First-principles data

PBEsol predicts that AuGaSe2 (I-42d) has a cell volume V of 386.5 Å³, a number of atoms in the cell of 16 and a volume per atom of 24.16 Å³.